Simulation summary

At the PET-OMat-S (machine-learned potential) level, MgCd3STe3 [R3m] shows a lowest optical phonon at the zone centre (negative if imaginary) of 23.21 cm⁻¹.
According to DFT (PBEsol), AlN3Sc2 [P-3m1, #164] (+1.6% biaxial strain in the (0001) plane) has a lowest optical phonon at the zone centre (negative if imaginary) of 181.3 cm⁻¹, a mean lattice thermal conductivity at 300 K of 18.00 W/(m K), a lattice thermal conductivity across the c axis at 300 K of 17.96 W/(m K), a lattice thermal conductivity along the c axis at 300 K of 18.08 W/(m K) and a mean lattice thermal conductivity at 300 K with a single isotope of each element of 18.00 W/(m K).
According to SevenNet-l3i5 (machine-learned potential), Na6NbPS8 [P-4m2, #115] has a lowest optical phonon at the zone centre (negative if imaginary) of 19.30 cm⁻¹.
According to PET-MAD-S 1.6 (machine-learned potential), Nb4Mn [I4/m] has a lowest optical phonon at the zone centre (negative if imaginary) of 137.9 cm⁻¹.